[r²SCAN] monoclinic Li4O3 (space group Pm): volume of the unit cell (70 atoms) = 570.5 Å³
[r²SCAN] monoclinic tantalum diantimonide (space group C2/m): volume of the unit cell (Z = 4) = 273.3 Å³
[PET-OMAD-S+D3(BJ) (machine-learned potential)] cubic Mg6S8Zr (space group Fm-3m): volume of the unit cell = 1066 Å³, number of atoms in the cell = 60, volume per atom = 17.77 Å³
[GGA-PBEsol] beta-sodium azide: volume of the unit cell (hexagonal axes, Z = 3) = 174.8 Å³
[PET-OMAD-S (machine-learned potential)] rhombohedral ordered HgSe0.2Te0.8 (space group R3m): volume of the unit cell (hexagonal axes) = 1004 Å³, number of atoms in the cell = 30
[r²SCAN] tetragonal Co7Ga2Ge2Nb4 (space group P-42_1m): volume of the unit cell (30 atoms) = 403.2 Å³
[PET-OMAD-S+D3(BJ) (machine-learned potential)] HfZr3Si4Se4 (space group I4mm): volume of the unit cell (24 atoms) = 412.5 Å³
[r²SCAN] Pr6Pd13Cd4 (space group Im-3m): volume of the unit cell (Z = 2) = 951.7 Å³
[MACE-MPA-0 (machine-learned potential)] rhombohedral MgO3Ru (space group R3c): volume of the unit cell (hexagonal axes, Z = 6) = 318.9 Å³
[GGA-PBE] wurtzite CuCl (space group P63mc): volume of the unit cell (4 atoms) = 79.90 Å³, volume per atom = 19.98 Å³
[rev-vdW-DF2] trigonal CGeSiSn (space group P3m1): volume of the unit cell (8 atoms) = 150.4 Å³
[GGA-PBEsol] LaYRhNi (space group Amm2): volume of the unit cell (8 atoms) = 167.9 Å³, volume per atom = 20.99 Å³
[MACE-MPA-0 (machine-learned potential)] monoclinic AgAsPbS3 (space group P2_1/c): volume of the unit cell = 593.6 Å³, number of formula units Z = 4
[MACE-MPA-0 (machine-learned potential)] orthorhombic Be3CdO4 (space group Amm2): volume of the unit cell = 157.2 Å³, number of formula units Z = 2
[r²SCAN] cubic AuPdZnZr (space group F-43m): volume of the unit cell = 272.8 Å³, number of atoms in the cell = 16
[r2SCAN+rVV10] Ba2CuWO6 (space group I4/mmm): volume of the unit cell (20 atoms) = 266.0 Å³
[GGA-PBEsol] trigonal Cl6LiRb2Rh (space group P-3m1): volume of the unit cell (10 atoms) = 250.5 Å³, volume per atom = 25.05 Å³
[r²SCAN] tetragonal Sb3SiZr2 (space group P-4m2): volume of the unit cell (6 atoms) = 133.1 Å³, volume per atom = 22.19 Å³
[MACE-MPA-0 (machine-learned potential)] monoclinic MoS8Sn2Zr (space group C2/m): volume of the unit cell = 557.3 Å³, number of atoms in the cell = 24
[r²SCAN] Er3Cu4Ge4 (space group Immm): volume of the unit cell = 374.4 Å³, number of formula units Z = 2, volume per atom = 17.02 Å³
[GGA-PBEsol] zirconium nickel tin half-Heusler: volume of the unit cell = 223.7 Å³, number of atoms in the cell = 12
[GGA-PBEsol] tetragonal C4HgMgN4S4 (space group I-4) (remark: doubtful: two programs disagree under PBEsol): volume of the unit cell (28 atoms) = 587.2 Å³
[r²SCAN] hexagonal AuMnZn4 (space group P6/mmm): volume of the unit cell (6 atoms) = 87.78 Å³
[MACE-MPA-0 (machine-learned potential)] hexagonal Fe6GeSi5Zr (space group P-6m2) (remark: not the ground state): volume of the unit cell (Z = 1) = 163.1 Å³, volume per atom = 12.55 Å³